First-principles data

| Crystal | Functional | Principal component of the electric field gradient at the sulfur site [×10²¹ V/m²] | (V_xx − V_yy)/V_zz at the S site | Magnitude of the S quadrupole coupling constant [MHz] | Highest NQR transition frequency for S [MHz] |
|---|---|---|---|---|---|
| shandite-type Pd3S2Tl2 | DFT (r2SCAN) | -0.66 | 0.00 | 1.11 | 0.555 |